{"compound": "orthorhombic NaTaO3", "space_group": "No. 62", "method": "PBEsol", "unit cell volume (Z = 4) [Å³]": 235.7}
{"compound": "CoNiAl2", "space_group": "No. 4", "method": "MEAM (force field)", "unit cell volume (Z = 2) [Å³]": 99.72, "volume per atom [Å³]": 12.47}
{"compound": "Ru", "space_group": "Im-3m", "method": "GFN1-xTB (tight binding)", "unit cell volume [Å³]": 30.30, "number of atoms in the cell": 2, "volume per atom [Å³]": 15.15}
{"compound": "AuI", "space_group": "No. 138", "method": "revTPSS", "unit cell volume [Å³]": 266.5, "number of formula units Z": 4}
{"compound": "Cs2AgFeBr6", "space_group": "Fm-3m", "method": "HSE06", "unit cell volume (Z = 4) [Å³]": 1300}
{"compound": "CdZn2Se3", "space_group": "No. 156", "method": "Stillinger-Weber (force field)", "unit cell volume [Å³]": 145.8, "number of atoms in the cell": 6, "volume per atom [Å³]": 24.30}
{"compound": "Ir12CoNi2", "space_group": "I4/m", "method": "r2SCAN", "unit cell volume [Å³]": 410.5, "number of atoms in the cell": 30}
{"compound": "Fe12As5", "space_group": "No. 155", "method": "r2SCAN", "unit cell volume (hexagonal axes, 51 atoms) [Å³]": 663.5}
{"compound": "double perovskite Sr2InTaO6", "method": "r2SCAN", "unit cell volume (Z = 2) [Å³]": 268.4}
{"compound": "ordered Mg0.5Cd0.5ScV", "space_group": "No. 65", "method": "PBE", "unit cell volume [Å³]": 233.7, "number of atoms in the cell": 12}
{"compound": "In3As2Sb", "space_group": "No. 119", "method": "PBEsol", "unit cell volume (Z = 2) [Å³]": 363.6}
{"compound": "Sc2SnSi3O11", "space_group": "No. 1", "method": "HSE06+D3(BJ)", "unit cell volume [Å³]": 241.2, "number of atoms in the cell": 17}